DFT results

PBEsol predicts that ZnCaPH [R-3m] has a cell volume V (hexagonal axes) of 387.8 Å³ and a number of atoms in the cell of 24. WC gives Hf2CO [I4_1/amd] a cell volume V of 192.1 Å³ and a number of atoms in the cell of 16. PBE gives Cd5ZnS6 [P3m1] a cell volume V (12 atoms) of 305.7 Å³ and a volume per atom of 25.48 Å³. GAM gives SiO2 [I-42d] a cell volume V (Z = 4) of 180.8 Å³ and a volume per atom of 15.07 Å³. r²SCAN gives Zr8Sc3 [C2/m] a cell volume V of 516.1 Å³ and a number of atoms in the cell of 22. r²SCAN predicts that Sr6RhAg2 [P21/c] has a cell volume V (Z = 2) of 692.3 Å³. r²SCAN+rVV10 predicts that Ni3Ge [P6_3/mmc] has a cell volume V of 87.39 Å³, a number of formula units Z of 2 and a volume per atom of 10.92 Å³. r²SCAN-L gives GaPt2Mg4Si [P-6m2] a cell volume V (Z = 1) of 138.0 Å³. r²SCAN predicts that Fe2Pt3Cu2 [C2/m] has a cell volume V (14 atoms) of 189.3 Å³. r²SCAN predicts that YMoN3 [Pmc21] has a cell volume V of 130.2 Å³, a number of atoms in the cell of 10 and a volume per atom of 13.02 Å³. r²SCAN+rVV10 gives GaS [C2/m] a cell volume V (Z = 4) of 181.0 Å³. PBE+U gives NiCO3 [R-3c] a cell volume V (hexagonal axes, 30 atoms) of 279.3 Å³. LAK gives PdCa2Si [Amm2] a cell volume V of 202.8 Å³, a number of formula units Z of 2 and a volume per atom of 25.35 Å³. PBE gives Ni2RbK3O4 [Amm2] a cell volume V of 430.1 Å³ and a number of formula units Z of 2. PET-OMAD-S (machine-learned potential) predicts that Ag2MgTeSe4 [P2/m] has a cell volume V of 172.5 Å³, a number of formula units Z of 1 and a volume per atom of 21.56 Å³. r²SCAN predicts that Si2Ge3C [Imm2] has a cell volume V of 214.5 Å³ and a number of formula units Z of 2. r²SCAN+rVV10 gives α-tetrathiafulvalene (C6H4S4) [P2_1/c] a cell volume V (Z = 2) of 377.4 Å³. optPBE-vdW gives ZnAg3 [P6_3/mmc] a cell volume V of 138.3 Å³, a number of atoms in the cell of 8 and a volume per atom of 17.29 Å³. PET-OMAD-S (machine-learned potential) predicts that Ag2Ti [P6/mmm] has a cell volume V of 49.50 Å³ and a number of formula units Z of 1. r²SCAN gives Al2Ta2Ti3 [R-3m] a cell volume V (hexagonal axes) of 356.8 Å³ and a number of atoms in the cell of 21. optB88-vdW gives Ru2Pt [R32] a cell volume V (hexagonal axes) of 259.1 Å³ and a number of formula units Z of 6. r²SCAN+U predicts that MnNiF6 [R-3] has a cell volume V (hexagonal axes) of 275.3 Å³, a number of atoms in the cell of 24 and a volume per atom of 11.47 Å³. WC predicts that AuAsO4 [C2/c] (remark: doubtful: it relaxed to a cell whose proportions differ from the given one's by over 8%) has a cell volume V (24 atoms) of 385.8 Å³ and a volume per atom of 16.08 Å³. r²SCAN+U gives TaNiSr2O6 [I4/m] a cell volume V (Z = 2) of 241.4 Å³ and a volume per atom of 12.07 Å³. r²SCAN+D3(BJ) predicts that PtCaP [Pmc2_1] has a cell volume V (Z = 4) of 232.2 Å³. PET-OMat-S (machine-learned potential) gives Ge7C3 [Imm2] a cell volume V of 325.0 Å³, a number of atoms in the cell of 20 and a volume per atom of 16.25 Å³. r²SCAN+D3(BJ) gives In2Si2TeS5 [Cm] a cell volume V (20 atoms) of 470.2 Å³. MACE-MPA-0 (machine-learned potential) gives Ti3VO8 [Cmmm] a cell volume V of 255.3 Å³, a number of formula units Z of 2 and a volume per atom of 10.64 Å³. PBEsol predicts that CuNiLaCa [Amm2] has a cell volume V (8 atoms) of 177.9 Å³. PBEsol predicts that Sn6Se2Te3S [C2] has a cell volume V of 677.7 Å³, a number of atoms in the cell of 24 and a volume per atom of 28.24 Å³. GFN1-xTB (tight binding) predicts that B6N5P [P-62m] has a cell volume V (Z = 1) of 118.3 Å³. r²SCAN predicts that Nb2TiSi6 [C222] has a cell volume V of 258.8 Å³ and a number of atoms in the cell of 18.